crystal	space group	system	functional	zero-phonon energy for hole capture at a centre of charge +2 [eV]	lattice relaxation energy for hole capture by the +2 charge state [eV]	avg. phonon energy (h⁺ capture at q = +2) [meV]	HR factor S, lower limit (h⁺ capture, charge state +2)	classical barrier for nonradiative hole capture in charge state +2 [eV]	emission peak energy for radiative hole capture in charge state +2 [eV]
Sr3Al2P4	C2/c	Al_i center	r2SCAN with HSE06 band edges	1.22	0.33	33	9.8	0.62	0.90